Simulation summary

Ca2N2F (C2/c), conduction-band electrons / r²SCAN+SOC (remark: The undoped crystal's own electrons and holes change the coefficient by 10 μV/K or more up to 10²¹ per cm³ at 300 K, up to 10²¹ at 600 K and up to 10²¹ at 900 K, and the second set's often at heavier doping and lower temperature too. Those values, of which some even have their sign reversed, hang on the overlap, and on giving electrons and holes the same relaxation time. r2SCAN can close a real gap. HSE06 gives these bands no gap) / Seebeck coefficient at 600 K (doping 1e+18 per cm³): -2 μV/K / Seebeck coefficient at 600 K (doping 1e+19 per cm³): -2 μV/K / Seebeck coefficient at 600 K (doping 1e+20 per cm³): -1 μV/K / Seebeck coefficient at 600 K (doping 1e+21 per cm³): 3 μV/K
La2ZnTi2O8 (P-4m2), hole-type charge carriers / r²SCAN+SOC / Seebeck coefficient at 600 K (doping 1e+18 per cm³): 761 μV/K / Seebeck coefficient at 600 K (doping 1e+19 per cm³): 563 μV/K / Seebeck coefficient at 600 K (doping 1e+20 per cm³): 366 μV/K / Seebeck coefficient at 600 K (doping 1e+21 per cm³): 185 μV/K
beta-Li2SnO3, hole-type charge carriers / r²SCAN+SOC / Seebeck coefficient at 600 K (doping 1e+18 per cm³): 865 μV/K / Seebeck coefficient at 600 K (doping 1e+19 per cm³): 667 μV/K / Seebeck coefficient at 600 K (doping 1e+20 per cm³): 468 μV/K / Seebeck coefficient at 600 K (doping 1e+21 per cm³): 272 μV/K
Y2ScAlO6 (P21/c), conduction-band electrons / HSE06+SOC / Seebeck coefficient at 600 K (doping 1e+18 per cm³): -628 μV/K / Seebeck coefficient at 600 K (doping 1e+19 per cm³): -430 μV/K / Seebeck coefficient at 600 K (doping 1e+20 per cm³): -238 μV/K / Seebeck coefficient at 600 K (doping 1e+21 per cm³): -86 μV/K
Y3NbO7 (C2221), hole-type charge carriers / HSE06+SOC / Seebeck coefficient at 600 K (doping 1e+18 per cm³): 690 μV/K / Seebeck coefficient at 600 K (doping 1e+19 per cm³): 493 μV/K / Seebeck coefficient at 600 K (doping 1e+20 per cm³): 299 μV/K / Seebeck coefficient at 600 K (doping 1e+21 per cm³): 135 μV/K
CaSiTeO6 (P312), conduction-band electrons / HSE06+SOC / Seebeck coefficient at 600 K (doping 1e+18 per cm³): -511 μV/K / Seebeck coefficient at 600 K (doping 1e+19 per cm³): -315 μV/K / Seebeck coefficient at 600 K (doping 1e+20 per cm³): -138 μV/K / Seebeck coefficient at 600 K (doping 1e+21 per cm³): -38 μV/K
pyrochlore Y2Ti2O7, hole-type charge carriers / r²SCAN+SOC / Seebeck coefficient at 600 K (doping 1e+18 per cm³): 780 μV/K / Seebeck coefficient at 600 K (doping 1e+19 per cm³): 582 μV/K / Seebeck coefficient at 600 K (doping 1e+20 per cm³): 384 μV/K / Seebeck coefficient at 600 K (doping 1e+21 per cm³): 188 μV/K
La5B4N9 (Pbcm), holes / DFT-HSE06 / Seebeck coefficient at 600 K (doping 1e+18 per cm³): 672 μV/K / Seebeck coefficient at 600 K (doping 1e+19 per cm³): 474 μV/K / Seebeck coefficient at 600 K (doping 1e+20 per cm³): 278 μV/K / Seebeck coefficient at 600 K (doping 1e+21 per cm³): 92 μV/K
Ba2CaP2 (P21/c), conduction-band electrons / r²SCAN+SOC / Seebeck coefficient at 600 K (doping 1e+18 per cm³): -638 μV/K / Seebeck coefficient at 600 K (doping 1e+19 per cm³): -440 μV/K / Seebeck coefficient at 600 K (doping 1e+20 per cm³): -244 μV/K / Seebeck coefficient at 600 K (doping 1e+21 per cm³): -76 μV/K
Y2SnF8 (C2/m), electrons / r²SCAN+SOC / Seebeck coefficient at 600 K (doping 1e+18 per cm³): -638 μV/K / Seebeck coefficient at 600 K (doping 1e+19 per cm³): -441 μV/K / Seebeck coefficient at 600 K (doping 1e+20 per cm³): -249 μV/K / Seebeck coefficient at 600 K (doping 1e+21 per cm³): -105 μV/K
Ag2S2O7 (P-1), hole-type charge carriers / r²SCAN+SOC (remark: The holes are so heavy that they may hop rather than move in bands, which the calculation assumes) / Seebeck coefficient at 600 K (doping 1e+18 per cm³): 807 μV/K / Seebeck coefficient at 600 K (doping 1e+19 per cm³): 608 μV/K / Seebeck coefficient at 600 K (doping 1e+20 per cm³): 410 μV/K / Seebeck coefficient at 600 K (doping 1e+21 per cm³): 212 μV/K
BrCl (Cmcm), hole-type charge carriers / HSE06+SOC / Seebeck coefficient at 600 K (doping 1e+18 per cm³): 770 μV/K / Seebeck coefficient at 600 K (doping 1e+19 per cm³): 572 μV/K / Seebeck coefficient at 600 K (doping 1e+20 per cm³): 376 μV/K / Seebeck coefficient at 600 K (doping 1e+21 per cm³): 196 μV/K
Cs2Pt3S4 (Fmmm), conduction-band electrons / r²SCAN+SOC / Seebeck coefficient at 600 K (doping 1e+18 per cm³): -751 μV/K / Seebeck coefficient at 600 K (doping 1e+19 per cm³): -552 μV/K / Seebeck coefficient at 600 K (doping 1e+20 per cm³): -354 μV/K / Seebeck coefficient at 600 K (doping 1e+21 per cm³): -158 μV/K
La4Ge3 (I-43d), electrons / HSE06+SOC / Seebeck coefficient at 600 K (doping 1e+18 per cm³): 17 μV/K / Seebeck coefficient at 600 K (doping 1e+19 per cm³): 5 μV/K / Seebeck coefficient at 600 K (doping 1e+20 per cm³): -77 μV/K / Seebeck coefficient at 600 K (doping 1e+21 per cm³): -99 μV/K
LiNbO2 (R3m), hole-type charge carriers / r²SCAN+SOC / Seebeck coefficient at 600 K (doping 1e+18 per cm³): 550 μV/K / Seebeck coefficient at 600 K (doping 1e+19 per cm³): 353 μV/K / Seebeck coefficient at 600 K (doping 1e+20 per cm³): 170 μV/K / Seebeck coefficient at 600 K (doping 1e+21 per cm³): 61 μV/K
Ag2GeTe3 (Cmc21), hole-type charge carriers / r²SCAN+SOC (remark: The undoped crystal's own electrons and holes change the coefficient by 10 μV/K or more up to 10¹⁸ per cm³ at 300 K, up to 10¹⁹ at 600 K and up to 10²⁰ at 900 K, and the second set's often at heavier doping and lower temperature too. Those values, of which some even have their sign reversed, hang on the gap, and on giving electrons and holes the same relaxation time. r2SCAN usually makes a gap too narrow. HSE06 gives these bands a gap of 0.44 eV) / Seebeck coefficient at 600 K (doping 1e+18 per cm³): -36 μV/K / Seebeck coefficient at 600 K (doping 1e+19 per cm³): 155 μV/K / Seebeck coefficient at 600 K (doping 1e+20 per cm³): 176 μV/K / Seebeck coefficient at 600 K (doping 1e+21 per cm³): 71 μV/K
La2MgZnS5 (Cmc21), electrons / HSE06+SOC / Seebeck coefficient at 600 K (doping 1e+18 per cm³): -529 μV/K / Seebeck coefficient at 600 K (doping 1e+19 per cm³): -332 μV/K / Seebeck coefficient at 600 K (doping 1e+20 per cm³): -150 μV/K / Seebeck coefficient at 600 K (doping 1e+21 per cm³): -33 μV/K
CaTiO3 (Imma), hole-type charge carriers / HSE06+SOC / Seebeck coefficient at 600 K (doping 1e+18 per cm³): 734 μV/K / Seebeck coefficient at 600 K (doping 1e+19 per cm³): 536 μV/K / Seebeck coefficient at 600 K (doping 1e+20 per cm³): 339 μV/K / Seebeck coefficient at 600 K (doping 1e+21 per cm³): 163 μV/K
SrNb6O16 (Amm2), holes / r²SCAN+SOC / Seebeck coefficient at 600 K (doping 1e+18 per cm³): 724 μV/K / Seebeck coefficient at 600 K (doping 1e+19 per cm³): 526 μV/K / Seebeck coefficient at 600 K (doping 1e+20 per cm³): 328 μV/K / Seebeck coefficient at 600 K (doping 1e+21 per cm³): 141 μV/K
LaMg2NbN4 (Pmn21), holes / HSE06+SOC / Seebeck coefficient at 600 K (doping 1e+18 per cm³): 736 μV/K / Seebeck coefficient at 600 K (doping 1e+19 per cm³): 537 μV/K / Seebeck coefficient at 600 K (doping 1e+20 per cm³): 341 μV/K / Seebeck coefficient at 600 K (doping 1e+21 per cm³): 162 μV/K
Y6Ge3S14 (P3), conduction-band electrons / HSE06+SOC / Seebeck coefficient at 600 K (doping 1e+18 per cm³): -662 μV/K / Seebeck coefficient at 600 K (doping 1e+19 per cm³): -464 μV/K / Seebeck coefficient at 600 K (doping 1e+20 per cm³): -269 μV/K / Seebeck coefficient at 600 K (doping 1e+21 per cm³): -97 μV/K
BaP3 (P21/c), conduction-band electrons / HSE06+SOC / Seebeck coefficient at 600 K (doping 1e+18 per cm³): -731 μV/K / Seebeck coefficient at 600 K (doping 1e+19 per cm³): -532 μV/K / Seebeck coefficient at 600 K (doping 1e+20 per cm³): -335 μV/K / Seebeck coefficient at 600 K (doping 1e+21 per cm³): -146 μV/K
Sr6YGa(BO3)6 (R-3), hole-type charge carriers / HSE06+SOC (remark: The holes are so heavy that they may hop rather than move in bands, which the calculation assumes) / Seebeck coefficient at 600 K (doping 1e+18 per cm³): 854 μV/K / Seebeck coefficient at 600 K (doping 1e+19 per cm³): 656 μV/K / Seebeck coefficient at 600 K (doping 1e+20 per cm³): 457 μV/K / Seebeck coefficient at 600 K (doping 1e+21 per cm³): 258 μV/K
Mg2Te3O8 (C2/c), conduction-band electrons / r²SCAN+SOC / Seebeck coefficient at 600 K (doping 1e+18 per cm³): -734 μV/K / Seebeck coefficient at 600 K (doping 1e+19 per cm³): -536 μV/K / Seebeck coefficient at 600 K (doping 1e+20 per cm³): -340 μV/K / Seebeck coefficient at 600 K (doping 1e+21 per cm³): -151 μV/K
C3H4KN7O (P21), electrons / HSE06+SOC (remark: The electrons are so heavy that they may hop rather than move in bands, which the calculation assumes) / Seebeck coefficient at 600 K (doping 1e+18 per cm³): -759 μV/K / Seebeck coefficient at 600 K (doping 1e+19 per cm³): -561 μV/K / Seebeck coefficient at 600 K (doping 1e+20 per cm³): -364 μV/K / Seebeck coefficient at 600 K (doping 1e+21 per cm³): -173 μV/K
W3Se2S4 (P3m1), hole-type charge carriers / r²SCAN+SOC (remark: The undoped crystal's own electrons and holes change the coefficient by 10 μV/K or more up to 10¹⁹ per cm³ at 900 K, and the second set's often at heavier doping and lower temperature too. Those values hang on the gap, and on giving electrons and holes the same relaxation time. r2SCAN usually makes a gap too narrow. HSE06 gives these bands a gap of 1.06 eV) / Seebeck coefficient at 600 K (doping 1e+18 per cm³): 509 μV/K / Seebeck coefficient at 600 K (doping 1e+19 per cm³): 314 μV/K / Seebeck coefficient at 600 K (doping 1e+20 per cm³): 133 μV/K / Seebeck coefficient at 600 K (doping 1e+21 per cm³): 62 μV/K
BaCdGe (P63/mmc), hole-type charge carriers / HSE06+SOC / Seebeck coefficient at 600 K (doping 1e+18 per cm³): 1 μV/K / Seebeck coefficient at 600 K (doping 1e+19 per cm³): 6 μV/K / Seebeck coefficient at 600 K (doping 1e+20 per cm³): 47 μV/K
LaYCu2O2Te2 (P4mm), electrons / HSE06+SOC / Seebeck coefficient at 600 K (doping 1e+18 per cm³): -609 μV/K / Seebeck coefficient at 600 K (doping 1e+19 per cm³): -411 μV/K / Seebeck coefficient at 600 K (doping 1e+20 per cm³): -216 μV/K / Seebeck coefficient at 600 K (doping 1e+21 per cm³): -69 μV/K
CuAlCOCl4 (P-1), holes / r²SCAN+SOC (remark: The holes are so heavy that they may hop rather than move in bands, which the calculation assumes) / Seebeck coefficient at 600 K (doping 1e+18 per cm³): 809 μV/K / Seebeck coefficient at 600 K (doping 1e+19 per cm³): 611 μV/K / Seebeck coefficient at 600 K (doping 1e+20 per cm³): 412 μV/K / Seebeck coefficient at 600 K (doping 1e+21 per cm³): 212 μV/K
Rb2Se3 (Cmc21), hole-type charge carriers / r²SCAN+SOC (remark: The undoped crystal's own electrons and holes change the coefficient by 10 μV/K or more up to 10¹⁹ per cm³ at 900 K, and the second set's often at heavier doping and lower temperature too. Those values, of which some even have their sign reversed, hang on the gap, and on giving electrons and holes the same relaxation time. r2SCAN usually makes a gap too narrow. HSE06 gives these bands a gap of 1.55 eV) / Seebeck coefficient at 600 K (doping 1e+18 per cm³): 720 μV/K / Seebeck coefficient at 600 K (doping 1e+19 per cm³): 526 μV/K / Seebeck coefficient at 600 K (doping 1e+20 per cm³): 329 μV/K / Seebeck coefficient at 600 K (doping 1e+21 per cm³): 137 μV/K
BaGe2As2 (P42mc), hole-type charge carriers / HSE06+SOC / Seebeck coefficient at 600 K (doping 1e+18 per cm³): 418 μV/K / Seebeck coefficient at 600 K (doping 1e+19 per cm³): 229 μV/K / Seebeck coefficient at 600 K (doping 1e+20 per cm³): 85 μV/K
CdSe (P63mc), hole-type charge carriers / r²SCAN+SOC (remark: The undoped crystal's own electrons and holes change the coefficient by 10 μV/K or more up to 10¹⁸ per cm³ at 900 K, and the second set's often at heavier doping and lower temperature too. Those values hang on the gap, and on giving electrons and holes the same relaxation time. r2SCAN usually makes a gap too narrow. HSE06 gives these bands a gap of 1.43 eV) / Seebeck coefficient at 600 K (doping 1e+18 per cm³): 602 μV/K / Seebeck coefficient at 600 K (doping 1e+19 per cm³): 404 μV/K / Seebeck coefficient at 600 K (doping 1e+20 per cm³): 213 μV/K / Seebeck coefficient at 600 K (doping 1e+21 per cm³): 77 μV/K